compound, space group, method, electron-phonon coupling λ with 0.1 holes per atom in r2SCAN, logarithmic mean energy of the phonons that couple with 0.1 holes per atom in r2SCAN [meV], superconducting temperature by anisotropic theory with 0.1 holes per atom in r2SCAN [K], superconducting temperature with 0.1 holes per atom in r2SCAN [K]
orthorhombic BaYCuSe3 (barium yttrium copper selenide), Cmcm, DFT (r2SCAN), 0.18, 10.9, 0.0, 0.0